Computed values

Compound	Space group	Method	Remark	Result
Ge3Sb4	P-43m	r2SCAN+rVV10	-	magnetic moment 0.00 μB per formula unit
Sr4MnFeO6	Cc	PBE+U	another spin order may be lower	net moment 1.00 μB per formula unit